Calculated properties

Calculations on ZnLaLuSiO6 in R3 with optB86b-vdW yield a volume of 11 Å³ per atom.
Calculations on Sm6IrO12 in R-3 with r2SCAN meta-GGA yield a nearest neighbours (Ir–O) of 1.95 Å and a nearest neighbours (Sm–O) of 2.26 Å.
With r2SCAN+rVV10, we obtain for the α-MoGe2(101)/eulytite-type Bi4Ge3O12(100) interface a shortest distance across of 1.85 Å and an interface dipole of -0.85 eV.
Calculations on CdSb2 in I4_122 with r2SCAN+rVV10 yield an energy above hull of 20 meV/atom, a cohesive energy of 2.34 eV/atom, a density of 6.27 g/cm³ and a formation energy with spin-orbit coupling of -0.033 eV/atom.
With HSE06 hybrid DFT, we obtain for delafossite AgGaO2 in R-3m (+0.8% [0001] uniaxial strain) a theoretical band gap of 2.0 eV. In the lab, unstrained AgGaO2 (α, delafossite, R-3m) shows a band gap of 2.38 eV.
Calculations on C8H13NO3S in P2_1 with r2SCAN+rVV10 yield a mean Bader basin volume (C) of 7.6 Å³, a mean Bader basin volume (H) of 6.4 Å³, a mean Bader basin volume (O) of 16.7 Å³, a mean Bader basin volume (N) of 10.7 Å³ and a mean Bader basin volume (S) of 4.3 Å³.
Calculations on Ca5Sb2As2 in Cmce with r2SCAN+rVV10 yield an electron mass (along c) of 0.38 m_e, an electron mass (along b) of 0.53 m_e and an electron mass (along a) of 22 m_e.
Calculations on SrAu2GeO4 in I222 (-1% uniaxial strain along [010]) with DFT (PBEsol) yield an energy relative to the unstrained cell of 0.567 meV/atom and a uniaxial stress, positive in tension of -1.011 GPa.
Calculations on α-BBO (BaB2O4) (temperature: 300 K) with r2SCAN meta-GGA yield a cubic forces at classical thermal displacements percent of harmonic of 13.
With r2SCAN+U, we obtain for CoSn(PO4)2 in C2/m (temperature: 300, grain: 50) a share of the heat-carrying phonons' scattering that is by four-phonon collisions at 300 K by the Boltzmann equation in r2SCAN+U of 8.6 %, a free path beyond which half of the heat is carried at 300 K by the Boltzmann equation in r2SCAN+U of 33.6 nm and a share of the lattice thermal conductivity in r2SCAN+U at 300 K that is left in grains of 50 nm of 56.9 %.
Calculations on Y6RuCu5 in Cmmm with r2SCAN meta-GGA (remark: metallic, and in good metals electrons carry most of the heat) yield a bulk over shear modulus of 2.18, a longitudinal sound speed of 4.49 km/s, a transverse sound speed of 2.39 km/s, a mean sound speed of 2.67 km/s, a Debye temperature of 291 K and a minimum lattice thermal conductivity of 0.69 W/(m K).
Calculations on Rb2In2B2P4O16(OH)2 in P-1 with r2SCAN meta-GGA yield a quadrupole coupling size (In) of 42.5 MHz, a highest NQR line (In) of 6.86 MHz, a field gradient Vzz (H) of 3.98 ×10²¹ V/m², a field gradient's asymmetry (H) of 0.13, a quadrupole coupling size (H) of 0.275 MHz and a highest NQR line (H) of 0.215 MHz.